Calculated properties

According to r²SCAN, La3Ni4Zn2 (C2/m) has a C44 of 32.7 GPa, a C55 of 22.1 GPa, a C66 of 18.0 GPa, a C15 of -7.8 GPa, a C25 of -5.3 GPa and a C35 of 7.1 GPa.
According to r²SCAN, hexagonal Ta5Ge3B (No. 193) has a C11 of 400 GPa, a C12 of 142 GPa, a C13 of 130 GPa, a C33 of 361 GPa and a C44 of 117 GPa.
According to r2SCAN+rVV10, triclinic C20H14CuN10O14S4 (No. 2) has a C44 of 5.7 GPa, a C55 of 15.1 GPa, a C66 of 7.1 GPa, a C14 of -0.9 GPa, a C15 of 0.2 GPa and a C16 of -2.0 GPa.
At the r2SCAN+rVV10 level, triclinic C11H13N3O9Zn (No. 2) shows a C24 of -6.3 GPa, a C25 of -4.3 GPa, a C26 of -19.2 GPa, a C34 of -13.8 GPa, a C35 of -9.7 GPa and a C36 of -1.9 GPa.
According to r²SCAN, LaIrGeSi (Cmcm) has a C44 of 53.5 GPa, a C55 of 32.2 GPa and a C66 of 49.9 GPa.
According to r²SCAN, orthorhombic Mg-Rh-Pt compound Mg5RhPt6 (No. 71) has a C11 of 230 GPa, a C12 of 127 GPa, a C13 of 123 GPa, a C22 of 199 GPa, a C23 of 129 GPa and a C33 of 220 GPa.
At the r²SCAN level, Sr6Mg2In (Fmmm) shows a C44 of 15.5 GPa, a C55 of 10.1 GPa and a C66 of 15.4 GPa.
According to r²SCAN, orthorhombic barium gallium nitride (BaGaN) (No. 63) has a C11 of 67.4 GPa, a C12 of 29.2 GPa, a C13 of 34.0 GPa, a C22 of 132 GPa, a C23 of 47.4 GPa and a C33 of 100 GPa.
At the r²SCAN level, rhombohedral strontium hafnate (No. 148) shows a C11 of 244 GPa, a C12 of 125 GPa, a C13 of 73.0 GPa, a C33 of 164 GPa, a C44 of 50.2 GPa and a C14 of 7.8 GPa.
At the r²SCAN level, orthorhombic Y-Cu-Al compound Y2Cu2Al (No. 71) shows a C44 of 27.9 GPa, a C55 of 29.9 GPa and a C66 of 63.0 GPa.
According to r²SCAN, ScMgSn2 (I4/mmm) has a C11 of 82.7 GPa, a C12 of 53.6 GPa, a C13 of 45.7 GPa, a C33 of 120 GPa, a C44 of 27.2 GPa and a C66 of 49.3 GPa.
At the r2SCAN+U level, triclinic SrMoP2O8 (No. 2) shows a C11 of 101 GPa, a C12 of 35.2 GPa, a C13 of 31.4 GPa, a C22 of 103 GPa, a C23 of 41.0 GPa and a C33 of 97.7 GPa.
According to r²SCAN, hexagonal nickel gallium boride (Ni3GaB) (No. 194) has a C11 of 257 GPa, a C12 of 168 GPa, a C13 of 167 GPa, a C33 of 317 GPa and a C44 of 112 GPa.
According to r2SCAN+U, triclinic ferrous pyrophosphate (No. 2) has a C44 of 67.2 GPa, a C55 of 58.7 GPa, a C66 of 82.4 GPa, a C14 of -5.7 GPa, a C15 of 12.9 GPa and a C16 of 13.7 GPa.
According to r²SCAN, cubic Ni-Pt-Cu-In compound NiPtCuIn (No. 216) (remark: elastically unstable) has a C11 of 130 GPa, a C12 of 193 GPa and a C44 of 70.5 GPa.
According to r²SCAN, orthorhombic ordered NbW1.5Mo1.5 (No. 71) has a C11 of 410 GPa, a C12 of 220 GPa, a C13 of 161 GPa, a C22 of 415 GPa, a C23 of 163 GPa and a C33 of 460 GPa.